Simulation summary

| formula | symmetry | case | method | remark | result |
|---|---|---|---|---|---|
| B2 CoAl | Pm-3m | -1.5% biaxial strain in the (001) plane | DFT-r2SCAN | - | density of electronic states g(E) within roughly 0.2 eV on either side of the Fermi level 0.358 states/eV per atom; mean carrier speed at the Fermi energy 2.915 10⁵ m/s; orientationally averaged unscreened plasma frequency 3.852 eV; ωp (basal plane) 3.746 eV; free-carrier plasma energy in the c direction 4.057 eV; (ρλ)_avg over directions 18.91 10⁻¹⁶ Ω m² |
| Li2HfAs2 | P-3m1 | - | DFT-r2SCAN | - | magnetization M 0.00 Bohr magnetons per atom |
| matlockite PbClF | - | - | r2SCANh | - | magnetization M 0.00 Bohr magnetons per atom |
| Mg3Co5Ni4B6 | P2 | - | DFT-r2SCAN | - | K0 202 GPa |
| LiCuTa2O6 | R3 | - | DFT-HSE06 | - | magnetization M 0.00 Bohr magnetons per atom |
| SiOS | I212121 | - | PBE0 | - | bandgap calculated with the PBE0 hybrid functional 5.47 eV |
| TiAgIrAl | F-43m | at the lattice parameters of TiRuIrAl | WC | - | density of electronic states g(E) within roughly 0.2 eV on either side of the Fermi level 0.819 states/eV per atom; mean carrier speed at the Fermi energy 2.825 10⁵ m/s |
| K2SrP4O12 | I-4 | - | DFT-r2SCAN | - | ion-clamped dielectric constant (r²SCAN) 2.35 |
| SiO2: α-quartz with 2 C and 1 N added, and 2 O removed, in charge state +1, structure f2e5cb | - | - | PBEsol | - | energy relative to the starting structure -4.26 eV |
| AgCuRu | P3m1 | - | PET-OMat-S (machine-learned potential) | - | heat of formation 0.33 eV per atom |
| SnGeSe4 | C2/m | two-dimensional structure, 1L | r2SCAN+rVV10 | doubtful: it includes the strain energy of another functional's geometry | heat of formation -0.22 eV per atom |
| Sn7Si | P-43m | - | PET-OMAD-S (machine-learned potential) | - | polycrystalline longitudinal sound velocity 3.504 km s⁻¹; polycrystalline shear wave velocity 1.798 km s⁻¹; elastic-constant Debye temperature TD 187.6 K |
| Ra2IBrF2 | P4mm | - | DFT-r2SCAN | - | V/N 29.9 A^3/atom |
| Ba4Fe2Te5I4 | I4/m | - | r2SCAN+rVV10 | - | max. atomic moment 3.15 Bohr magnetons; magnetization 0.00 T; E(lowest non-FM order) − E(FM) -293 meV per magnetic atom |
| elpasolite Cs2NaScBr6 | Fm-3m | - | the RPA on formation and cohesion (on PBEsol's orbitals) | - | RPA-calculated E_form -2.04 eV per atom; RPA atomization energy per atom 3.24 eV per atom |
| Li2HfTeO6 | R3 | - | r2SCAN+rVV10 | - | D_calc 6.17 g/cm³; E_coh 5.25 eV per atom |
| AcGaF6 | R-3 | - | r2SCAN+rVV10 | - | magnetization M 0.00 Bohr magnetons per atom |
| HfZrS4 | C2/m | sheet, 3 layers | PBE+D3(BJ) | - | cleavage energy 0.42 J/m2 |
| FrTaCl6 | C2/c | - | HSEsol | - | V/N 30.6 A^3/atom |
| BaCdSbH | P3m1 | - | G0W0@r2SCAN (with r2SCAN's spin-orbit coupling added) | - | calculated direct bandgap Eg,dir (G0W0 with SOC) 1.62 eV; lowest direct bandgap relative to the fundamental bandgap (one-shot GW with spin-orbit interaction) 0.05 eV |
| TiAgPt2 | P-6m2 | - | DFT-r2SCAN | - | K0 165 GPa |
| SrC4O4 | C2/c | - | DFT-r2SCAN | - | electronic dielectric constant 3.00; minimum optical phonon frequency at q = 0 52 cm⁻¹; frequency of the highest optical mode at the Γ point (LO–TO splitting included) 1837 cm⁻¹ |
| PtS2 | - | two-dimensional structure, at the lattice parameters of PtSe2 | DFT-PBE | without LO-TO splitting | top zone-centre optical mode 308 cm⁻¹ |
| TaZr2C2N | P3m1 | - | DFT-PBE | - | density of electronic states g(E) within roughly 0.2 eV on either side of the Fermi level 0.297 states/eV per atom |
| ZnSnN2 | P3m1 | (11-20) surface, 6.8 Å film | DFT (LDA) | - | calculated band gap 0.18 eV |
| BaLaS2Cl | Pnma | - | r2SCAN+rVV10 | - | V/N 27.7 A^3/atom |
| AgNi2Sn | Fm-3m | - | DFT (LDA) | - | density of electronic states g(E) within roughly 0.2 eV on either side of the Fermi level 0.520 states/eV per atom; mean carrier speed at the Fermi energy 6.626 10⁵ m/s |
| VAl | Cmmm | - | DFT-r2SCAN | - | K0 113 GPa |
| β-KSiH3 | - | - | r2SCAN+U ΔSCF, scaled to measurement | - | estimated E_abs (Eu²⁺, lowest 4f→5d) 2.81 eV |
| CeCoB4 | Cmmm | - | DFT-PBE | - | D_calc 6.76 g/cm³; E_hull (compound itself excluded from the hull) 62 meV per atom; E_coh 6.27 eV per atom; Fermi-level density of states 0.42 per eV per atom |
| NbRuSi | F-43m | - | DFT-r2SCAN | - | heat of formation -0.38 eV per atom |
| P2S2F3 | Cm | - | r2SCAN+D4 | - | V/N 19.3 A^3/atom |